DFT results

compound; symmetry; method; remark; result
CsVOBr4; C2; DFT-r2SCAN; -; unit cell volume (14 atoms) 450.8 Å³
CuIn2WO4; P-1; DFT-r2SCAN; -; volume of the conventional unit cell (Z = 10) 1107 Å³
CuAlCl2Br2; Cm; PBE+D3(BJ); -; "unit-cell volume 278.9 Å³; number of atoms in the cell 12; volume per atom 23.24 Å³"
SrSnGe; P-6m2; DFT-PBEsol; -; "cell volume 85.57 Å³; number of formula units Z 1"
Pb5S3Te2; I4/mmm; DFT-PBE; -; "unit cell volume 612.0 Å³; number of formula units Z 2; volume per atom 30.60 Å³"
Ta3TiMo5; Cm; PET-OMat-S (machine-learned potential); -; "volume of the unit cell (18 atoms) 298.2 Å³; volume per atom 16.56 Å³"
Ba5BiSbO2; Cm; PBEsol+D3; -; "unit cell volume 586.6 Å³; number of atoms in the cell 18"
pyrite-type lead(IV) oxide; Pa-3; PET-MAD-S 1.6+D3(BJ) (machine-learned potential); -; "conventional cell volume 153.7 Å³; number of atoms in the cell 12"
MgCd4O5; I-4; r2SCAN+D4; -; unit cell volume (20 atoms) 302.7 Å³
Mg3ZnO4; Pm-3m; SCAN; -; "unit cell volume 74.54 Å³; number of formula units Z 1"
thiospinel CuFeCr4S8; -; DFT-PBE; not the ground state; unit cell volume (56 atoms) 975.2 Å³
CsTlBr3; Pm-3m; DFT-PBE; -; "unit cell volume 202.1 Å³; number of atoms in the cell 5"
Ag3PdCu2Sn2; Amm2; DFT-r2SCAN; -; unit-cell volume (16 atoms) 268.6 Å³
As2S2O; C2; r2SCAN+D3(BJ); doubtful: it relaxed to a cell whose proportions differ from the given one's by over 8%; "volume of the conventional unit cell 250.1 Å³; number of formula units Z 2"
IrCu; I41/amd; rev-vdW-DF2; -; "unit cell volume 105.4 Å³; number of atoms in the cell 8; volume per atom 13.18 Å³"
RbInTe; Cmcm; rev-vdW-DF2; -; "volume of the unit cell 474.7 Å³; number of atoms in the cell 12; volume per atom 39.56 Å³"
Na2LaPrS4; P2/m; r2SCAN+rVV10; -; volume of the unit cell (8 atoms) 198.5 Å³
TaGe; Fm-3m; WC; -; cell volume V (Z = 4) 141.6 Å³
Rh5Co; P-3m1; PET-OMat-S (machine-learned potential); -; "cell volume (6 atoms) 81.77 Å³; volume per atom 13.63 Å³"
LaCoC; P2_1/c; DFT-PBEsol; -; "unit cell volume 180.9 Å³; number of formula units Z 4"
AlIn2GaO4F4; Cm; DFT-PBEsol; -; "volume of the unit cell 321.4 Å³; number of atoms in the cell 24"
PbGeS3; P-31m; r2SCAN+rVV10; -; "volume of the conventional unit cell 241.6 Å³; number of formula units Z 2; volume per atom 24.16 Å³"
InAlAsSb; P222_1; DFT-PBEsol; -; "unit cell volume (8 atoms) 227.3 Å³; volume per atom 28.41 Å³"
CaPbO3; Pnma; DFT-r2SCAN; -; "cell volume V 273.5 Å³; number of formula units Z 4; volume per atom 13.68 Å³"
NiCu6Ge; Amm2; DFT-PBEsol; -; "unit cell volume 185.8 Å³; number of formula units Z 2"
Sr4Pd5Zn3; Pm; DFT-r2SCAN; -; unit cell volume (12 atoms) 266.4 Å³
ScAsTe; P4/nmm; AM05; -; "cell volume V (6 atoms) 128.1 Å³; volume per atom 21.36 Å³"
PdCo4; C2/m; EAM (force field); -; "cell volume V (Z = 2) 120.5 Å³; volume per atom 12.05 Å³"
MgZn4Be3Te8; P-4; HSEsol; -; cell volume V (Z = 1) 417.9 Å³
Pt4Pd3Al; Fmmm; DFT-r2SCAN; -; cell volume V (32 atoms) 475.2 Å³
C11b Cr2Al; I4/mmm; DFT-PBEsol; -; "volume of the unit cell 73.14 Å³; number of formula units Z 2; volume per atom 12.19 Å³"
K2SiO3; P21/c; HSEsol; -; "unit cell volume 1179 Å³; number of formula units Z 12"